Computed values

MgCd3Zn2S6 in P3m1, -0.75% uniaxial strain along [1-100] / PBE / lattice constant a 4.018 Å / lattice parameter c 19.98 Å / ρ 4.050 g/cm3 / mean NN distance 2.449 Å / minimum first-shell coordination distance d_min of Mg 2.458 Å / longest Mg–neighbour distance in the first coordination sphere 2.462 Å
rutile O2V, u: 7.5, double counting: following, kelvin: 600 / PBEsol+DMFT at 600 K with U = 7.5 eV, paramagnetic / band gap of the paramagnetic state from DMFT 0.0 eV / ratio of the DMFT effective mass to the band mass 2.3 / Sommerfeld parameter γ per f.u. in dynamical mean-field theory (DMFT) 25.1 mJ/(mol K²) / largest long-lived local moment of the paramagnet along a single axis from dynamical mean-field theory 0.7 Bohr magnetons / largest single-axis instantaneous local moment from dynamical mean-field theory 1.57 Bohr magnetons [experiment: O2V (P21/c): band gap 0.7 eV (300 K)]
hexagonal SZn, +1% uniaxial strain along [0001] / Stillinger-Weber (force field) / lowest zone-center optical phonon frequency (negative if imaginary) 83.16 cm-1
Heusler ScPd2Sn in Fm-3m / r2SCAN / magnetic moment 0.00 μ_B/atom